According to r2SCAN, the Ag-Au-Bi compound Ag4Au4Bi [No. 139] has an energy above the convex hull of 78 meV atom⁻¹, an energy of cohesion of 3.04 eV atom⁻¹, a density of states at the Fermi energy of 0.31 per eV per atom, a bare Sommerfeld coefficient of 6.48 mJ/(mol K²), a density of 14.06 g/cm3 and a DFT+SOC formation energy of 0.028 eV atom⁻¹. At the r2SCAN level, the La-Ni-Ag compound La2NiAg2 [No. 12] shows an energy above the convex hull of 37 meV atom⁻¹, an energy of cohesion of 3.91 eV atom⁻¹, a density of states at the Fermi energy of 0.57 per eV per atom, a bare Sommerfeld coefficient of 6.75 mJ/(mol K²) and a density of 7.41 g/cm3. At the r2SCAN+rVV10 level, Ba2AgN (barium silver nitride) [No. 63] shows an energy above the convex hull of 46 meV atom⁻¹, an energy of cohesion of 3.58 eV atom⁻¹, a density of states at the Fermi energy of 0.06 per eV per atom, a bare Sommerfeld coefficient of 0.60 mJ/(mol K²) and a density of 5.98 g/cm3. At the r2SCAN level, HoCoC (holmium cobalt carbide) [No. 131] shows an energy above the convex hull of 0.0 meV atom⁻¹, a density of states at the Fermi energy of 0.25 per eV per atom, a bare Sommerfeld coefficient of 1.80 mJ/(mol K²), a density of 8.74 g/cm3 and a net magnetisation without the 4f contribution of 0.00 μB per formula unit. According to r2SCAN, the Ag-Ga-Sn compound AgGa3Sn [No. 11] has an energy above the convex hull of 96 meV atom⁻¹, an energy of cohesion of 2.84 eV atom⁻¹, a density of states at the Fermi energy of 0.40 per eV per atom, a bare Sommerfeld coefficient of 4.65 mJ/(mol K²), a density of 7.04 g/cm3 and a DFT+SOC formation energy of 0.092 eV atom⁻¹. At the r2SCAN level, YMgPt2Ge2 (yttrium magnesium platinum germanide) [No. 164] shows an energy above the convex hull of 18 meV atom⁻¹, an energy of cohesion of 5.08 eV atom⁻¹, a density of states at the Fermi energy of 0.38 per eV per atom, a bare Sommerfeld coefficient of 5.34 mJ/(mol K²), a density of 9.85 g/cm3 and a DFT+SOC formation energy of -0.909 eV atom⁻¹. According to r2SCAN, La2Ni3Si (lanthanum nickel silicide) [No. 194] has an energy above the convex hull of 78 meV atom⁻¹, an energy of cohesion of 4.87 eV atom⁻¹, a density of states at the Fermi energy of 0.62 per eV per atom, a bare Sommerfeld coefficient of 8.82 mJ/(mol K²) and a density of 7.82 g/cm3. According to r2SCAN, Fe2CoAl4 [I4/mmm] has an energy above the convex hull of 122 meV atom⁻¹, an energy of cohesion of 4.27 eV atom⁻¹, a density of states at the Fermi energy of 0.47 per eV per atom, a bare Sommerfeld coefficient of 7.84 mJ/(mol K²) and a density of 4.90 g/cm3. At the r2SCAN level, FeZr4Se8 (iron zirconium selenide) [No. 12] shows an energy above the convex hull of 49 meV atom⁻¹, an energy of cohesion of 5.07 eV atom⁻¹, a density of states at the Fermi energy of 0.32 per eV per atom, a bare Sommerfeld coefficient of 9.6 mJ/(mol K²) and a density of 5.72 g/cm3. According to r2SCAN, the La-Y-Ag compound LaY4Ag5 [No. 123] has an energy above the convex hull of 3 meV atom⁻¹, an energy of cohesion of 3.79 eV atom⁻¹, a density of states at the Fermi energy of 0.62 per eV per atom, a bare Sommerfeld coefficient of 14.5 mJ/(mol K²) and a density of 6.99 g/cm3. At the r2SCAN level, Ni6GaSi (nickel gallium silicide) [No. 123] shows an energy above the convex hull of 0.0 meV atom⁻¹, an energy of cohesion of 4.79 eV atom⁻¹, a density of states at the Fermi energy of 0.63 per eV per atom, a bare Sommerfeld coefficient of 12.00 mJ/(mol K²) and a density of 8.70 g/cm3. At the r2SCAN level, the Mg-Co-Al compound MgCoAl4 [No. 51] shows an energy above the convex hull of 23 meV atom⁻¹, an energy of cohesion of 3.70 eV atom⁻¹, a density of states at the Fermi energy of 0.24 per eV per atom, a bare Sommerfeld coefficient of 3.42 mJ/(mol K²) and a density of 3.30 g/cm3. According to r2SCAN, RbAg5F8 (rubidium silver fluoride) [No. 12] has an energy above the convex hull of 59 meV atom⁻¹, an energy of cohesion of 3.05 eV atom⁻¹, a density of states at the Fermi energy of 0.37 per eV per atom, a bare Sommerfeld coefficient of 12.2 mJ/(mol K²) and a density of 6.00 g/cm3. According to r2SCAN, RbCoTaS3 (rubidium cobalt tantalum sulfide) [No. 11] has an energy above the convex hull of 32 meV atom⁻¹, an energy of cohesion of 4.85 eV atom⁻¹, a density of states at the Fermi energy of 0.16 per eV per atom, a bare Sommerfeld coefficient of 2.28 mJ/(mol K²), a density of 5.45 g/cm3 and a DFT+SOC formation energy of -1.128 eV atom⁻¹. According to r2SCAN, the Zr-Mn-Pt compound ZrMn3Pt12 [No. 123] has an energy above the convex hull of 5 meV atom⁻¹, an energy of cohesion of 5.89 eV atom⁻¹, a density of states at the Fermi energy of 0.68 per eV per atom, a bare Sommerfeld coefficient of 25.8 mJ/(mol K²), a density of 17.62 g/cm3 and a DFT+SOC formation energy of -0.641 eV atom⁻¹. According to r2SCAN, Sr2CaRuO6 [P21/c] has an energy above the convex hull of 0.0 meV atom⁻¹, an energy of cohesion of 5.31 eV atom⁻¹, a density of states at the Fermi energy of 0.47 per eV per atom, a bare Sommerfeld coefficient of 11.1 mJ/(mol K²) and a density of 5.03 g/cm3. At the r2SCAN level, CaMgAg4 [P6/mmm] shows an energy above the convex hull of 78 meV atom⁻¹, an energy of cohesion of 2.69 eV atom⁻¹, a density of states at the Fermi energy of 0.39 per eV per atom, a bare Sommerfeld coefficient of 5.52 mJ/(mol K²) and a density of 6.47 g/cm3. At the r2SCAN level, Y3Co2Al3 [Pnma] shows an energy above the convex hull of 53 meV atom⁻¹, an energy of cohesion of 4.43 eV atom⁻¹, a density of states at the Fermi energy of 0.76 per eV per atom, a bare Sommerfeld coefficient of 14.24 mJ/(mol K²) and a density of 4.81 g/cm3. At the r2SCAN level, Zr3AuC [Cmcm] shows an energy above the convex hull of 0.0 meV atom⁻¹, an energy of cohesion of 6.38 eV atom⁻¹, a density of states at the Fermi energy of 0.55 per eV per atom, a bare Sommerfeld coefficient of 6.50 mJ/(mol K²), a density of 8.83 g/cm3 and a DFT+SOC formation energy of -0.780 eV atom⁻¹. According to r2SCAN, GdPa2O6 (gadolinium protactinium oxide) [No. 71] has an energy above the convex hull of 0.0 meV atom⁻¹, an energy of cohesion of 7.70 eV atom⁻¹, a density of states at the Fermi energy of 0.36 per eV per atom, a bare Sommerfeld coefficient of 7.65 mJ/(mol K²), a density of 9.89 g/cm3 and a DFT+SOC formation energy of -3.957 eV atom⁻¹. According to r2SCAN, CuMnSe2 [P-4m2] has an energy above the convex hull of 30 meV atom⁻¹, an energy of cohesion of 3.59 eV atom⁻¹, a density of states at the Fermi energy of 0.43 per eV per atom, a bare Sommerfeld coefficient of 4.04 mJ/(mol K²) and a density of 5.17 g/cm3. At the r2SCAN level, the Sc-Pd-Sn compound ScPd3Sn2 [No. 65] shows an energy above the convex hull of 124 meV atom⁻¹, an energy of cohesion of 4.44 eV atom⁻¹, a density of states at the Fermi energy of 0.40 per eV per atom, a bare Sommerfeld coefficient of 5.64 mJ/(mol K²), a density of 9.21 g/cm3 and a DFT+SOC formation energy of -0.629 eV atom⁻¹. At the r2SCAN level, the Cu-Ag compound Cu3Ag [No. 65] shows an energy above the convex hull of 100 meV atom⁻¹, an energy of cohesion of 3.54 eV atom⁻¹, a density of states at the Fermi energy of 0.28 per eV per atom, a bare Sommerfeld coefficient of 2.68 mJ/(mol K²) and a density of 9.56 g/cm3. According to r2SCAN, LaNi2SnGe (lanthanum nickel tin germanide) [No. 129] has an energy above the convex hull of 0.0 meV atom⁻¹, an energy of cohesion of 4.72 eV atom⁻¹, a density of states at the Fermi energy of 0.62 per eV per atom, a bare Sommerfeld coefficient of 7.30 mJ/(mol K²), a density of 8.01 g/cm3 and a DFT+SOC formation energy of -0.642 eV atom⁻¹.